Computed values

At the LDA level, SnSiO4 (Cmmm) shows a unit-cell volume of 116.2 Å³ and a number of formula units Z of 2.

At the SCAN+rVV10 level, LiAlTe2 (P-3m1) shows a unit-cell volume of 95.73 Å³, a number of formula units Z of 1 and a volume per atom of 23.93 Å³.

At the optPBE-vdW level, In3AlSbAs3 (Cm) shows a unit-cell volume (16 atoms) of 478.5 Å³.

According to PBE, TiNbPt₄Al₂ (P4/mmm) has a unit-cell volume (8 atoms) of 124.6 Å³ and a volume per atom of 15.57 Å³.

According to PET-MAD-S 1.6+D3(BJ) (machine-learned potential), In₃NP₂ (Imm2) has a unit-cell volume of 258.3 Å³ and a number of atoms in the cell of 12.

According to r2SCAN+D3(BJ), ScSbSeTe₂ (P2₁/m) has a unit-cell volume (10 atoms) of 301.5 Å³.

According to LDA, K₂Te (P6₃/mmc) has a unit-cell volume (Z = 2) of 203.6 Å³.

According to r2SCAN+rVV10, Laves phase KBi₂ has a unit-cell volume of 846.2 Å³ and a number of formula units Z of 8.

According to SevenNet-l3i5 (machine-learned potential), ZnTe has a unit-cell volume of 236.7 Å³ and a number of atoms in the cell of 8.

At the PET-MAD-S 1.6+D3(BJ) (machine-learned potential) level, AlPS4 (P-42c) shows a unit-cell volume of 290.2 Å³ and a number of atoms in the cell of 12.

At the PBEsol level, Cu₂HgSnSTe₃ (Cm) shows a unit-cell volume of 433.5 Å³, a number of formula units Z of 2 and a volume per atom of 27.10 Å³.

At the PBEsol level, ordered SrSe₀.₂₅S₀.₇₅ (Pm3̄m) shows a unit-cell volume (8 atoms) of 220.0 Å³.

At the r²SCAN level, Ca₆Au₅ (Immm) shows a unit-cell volume of 561.2 Å³ and a number of atoms in the cell of 22.

According to r2SCAN+rVV10, HfZrSnO₅ (P2₁/c) has a unit-cell volume of 415.4 Å³, a number of formula units Z of 4 and a volume per atom of 12.98 Å³.

At the HSE06 level, rutile GeO₂ shows a unit-cell volume of 55.62 Å³ and a number of atoms in the cell of 6.

According to Stillinger-Weber (force field), zinc-blende ZnS (F-43m) has a unit-cell volume of 158.0 Å³ and a number of formula units Z of 4.